Ca2AgBi in #225 by DFT-r2SCAN -> density 5.92 g/cm³, energy above competing phases 93 meV/atom, cohesive energy 3.01 eV/atom, states at Fermi level 0.043 per eV per atom
NaNi3GaO5 in #11 by DFT-r2SCAN -> density 6.07 g/cm³, energy above competing phases 30 meV/atom, cohesive energy 4.70 eV/atom
Fe2HfN3 in P-3m1 by DFT-r2SCAN -> density 7.79 g/cm³, cohesive energy 5.69 eV/atom, states at Fermi level 0.171 per eV per atom
rhombohedral graphite (carbon) by r2SCAN+D3 -> density 2.26 g/cm³, energy above competing phases 0 meV/atom, states at Fermi level 0.00 per eV per atom [experimental value: C (fcc): density 3.515 g/cm³]